{"formula": "NaTl₃(SeO₄)₂", "sg": "P3̄m1", "xc": "DFT (r2SCAN)", "electrons per atom (filled shells, O 2p)": 4.9, "band centre from the valence band top (filled shells, O 2p) [eV]": -2.41}
{"formula": "Fe₅Co₆Ge", "sg": "Immm", "xc": "DFT (r2SCAN)", "elastic constant (C11) [GPa]": 372, "elastic constant (C12) [GPa]": 143, "elastic constant (C13) [GPa]": 79.9, "elastic constant (C22) [GPa]": 297, "elastic constant (C23) [GPa]": 144, "elastic constant (C33) [GPa]": 369}